## Ba2Ac2S5 (Cmce)
r2SCAN+rVV10 results
shortest Ac–S distance: 2.94 Å
shortest Ba–S distance: 3.08 Å

## HgCd4Se4Te (Imm2)
r2SCAN results
frequency of the lowest Γ-point optical mode (negative values denote imaginary frequencies): 23.66 cm-1

## HfZrO4 (Pc), Al on Zr's site next to La on Hf's site, an ordered alloy
PBE0 results
remark: the host may rearrange around Al_Zr–La_Hf(0)
charge-state transition level (0/-2) referenced to the VBM: 1.91 eV

## As2Se2S (R3m)
r2SCAN results
remark: signs depend on the cell's orientation
d22 coefficient for second-harmonic generation: 290 pm/V
d31 coefficient for second-harmonic generation: 153 pm/V
d33 coefficient for second-harmonic generation: 140 pm/V

## ZrTa3Si4Te4 (I4mm), -1.2% biaxial strain in the (001) plane
rVV10 results
remark: without LO-TO splitting
highest Γ-point phonon frequency: 422 cm-1

## 2H beta-gallium monoselenide, Br substitutional on Se (Br_Se)
HSE06 results
charge-state transition level (+1/0) referenced to the VBM: 1.36 eV
charge-state transition level (+1/0) under the CBM: 0.52 eV
charge-state transition level (0/-1) referenced to the VBM: 1.45 eV
charge-state transition level (0/-1) under the CBM: 0.43 eV

## CuAg2Se (C2/m)
LDA results
average DOS within approximately ±0.2 eV of the Fermi level: 0.251 states/eV per atom

## Cd4ZnS5 (R3m)
r2SCAN results
Pugh's ratio B/G: 3.34
speed of sound (longitudinal): 4.35 km s⁻¹
shear wave velocity: 2.01 km s⁻¹
average sound velocity: 2.27 km s⁻¹
TD: 233 K
lower limit of lattice thermal conductivity: 0.56 W/m-K

## PdGe(111) (Pnma) covered by Ir2P(111) (Fm-3m)
r2SCAN+rVV10 results
work of separation: 2.85 J/m^2
shortest distance across the interface: 2.35 Å
contact potential: 0.352 eV

## TaNb2N (Cmmm), on the lattice of TaCr2N
r2SCAN results
mean distance to the closest neighbouring atom: 2.033 Å
mean Nb-site bond distance (CN = 2): 1.995 Å

## Cs2RbV3F12 (P-1)
HSE06 results
max abs(m) in V atomic spheres: 1.51 Bohr magnetons

## ZnMn3O10 (P1)
r2SCAN+U+rVV10 and HSE06 results
frequency of the highest polar LO mode: 1602 cm-1